First-principles data

compound; symmetry; method; remark; total spin moment per formula unit [μB]
LiLaVO₄; P4/nmm, tetragonal; DFT (r2SCAN); other calculations of this phase find no net moment; 1.00
BaAu; Cmcm, orthorhombic; DFT (r2SCAN); -; 0.00
TiCo₄Pt; F4̄3m, cubic; mBEEF; doubtful; 5.92
CaZnI; P3̄m1, trigonal; r2SCAN+rVV10; -; 0.00
FePdF4; P-3; r2SCAN+U; the magnetic order is undecided; 1.65
Cs3Tl2Cd2F13; I4/mmm; DFT (r2SCAN); -; 0.00
ReGa₄; Im3̄m, cubic; DFT (r2SCAN); -; 0.00
ZrAsP; P4/nmm, tetragonal; r2SCAN+rVV10; -; 0.00
Co3AgCu2Au2; R3m; hybrid DFT (HSE06); another spin order may be lower; 6.18
SmSc₂O₄Cl; P4/mmm, tetragonal; hybrid DFT (HSE06); another spin order may be lower; 5.00
NdCuZnP₂; P2/m, monoclinic; DFT-PBE; 4f moments left out; 0.00
CoNi2Cu2; I4mm; DFT (r2SCAN); another spin order may be lower; 2.99
NaNb₃O₆; C2/m, monoclinic; DFT (r2SCAN); -; 0.00
Cs₂Se₃; Cmc2₁, orthorhombic; r2SCAN+rVV10; -; 0.00
filled skutterudite LaFe₄As₁₂; Im3̄, cubic; DFT (r2SCAN); -; 0.95
NaGeH₃; P2₁3, cubic; DFT (r2SCAN); -; 0.00
Tl₁₆La₁₆RhTi₁₄VO₆₄; P4mm, tetragonal; r2SCAN+U+rVV10; -; 0.00
Ag8In8AsTe7S7At; P1; DFT (r2SCAN); -; 0.00
Cu₂PtF₆; C2/c, monoclinic; r2SCAN+rVV10; -; 0.00
Li2NpSnCl8; P-1; r2SCAN+rVV10; -; 3.0
Y7Cu16RhO32; C2; r2SCAN+U; -; 8.00
FeMn₂CoNi₈; P3̄1m, trigonal; hybrid DFT (HSE06); another spin order may be lower; 19.76
NASICON-type NaZr₂(PO₄)₃; -; r2SCAN+rVV10; -; 0.00
CsK₂Bi; Fm3̄m, cubic; HSEsol; -; 0.00